rVV10 predicts that In4Te2SeS in R3m has a c44 of 10.65 GPa and a Voigt-Reuss-Hill Poisson ratio ν_VRH of 0.292.
MACE-MPA-0 (machine-learned potential) predicts that Li2CuPS4 in I-42m has a c44 of 14.54 GPa, a Voigt-Reuss-Hill Poisson ratio ν_VRH of 0.314, a polycrystalline longitudinal elastic wave velocity v_l of 4.921 km s⁻¹, a polycrystalline transverse sound velocity of 2.561 km s⁻¹ and a θ_D from the mean sound velocity of 320.7 K.
PET-MAD-S 1.6+D3(BJ) (machine-learned potential) predicts that B3Al5Sb7As in R3m has a c44 of 35.20 GPa, a Voigt-Reuss-Hill Poisson ratio ν_VRH of 0.261, an empirically estimated Vickers hardness of 5.799 GPa, a polycrystalline longitudinal elastic wave velocity v_l of 4.997 km s⁻¹, a polycrystalline transverse sound velocity of 2.844 km s⁻¹ and a θ_D from the mean sound velocity of 326.6 K.
EAM (force field) predicts that Fe7Au9 in I4/mmm (remark: not the ground state; doubtful: it relaxed to a cell whose proportions differ from the given one's by over 8%) has a c44 of 75.43 GPa, a Voigt-Reuss-Hill Poisson ratio ν_VRH of 0.403, a polycrystalline longitudinal elastic wave velocity v_l of 3.666 km s⁻¹, a polycrystalline transverse sound velocity of 1.480 km s⁻¹ and a θ_D from the mean sound velocity of 206.6 K.